DFT results

With HSE06, we obtain for LaCo2SnSb (space group #129) a calculated energy gap of 0.00 eV.
With HSE12, we obtain for ScZrAl (space group I4mm) a calculated energy gap of 0.00 eV.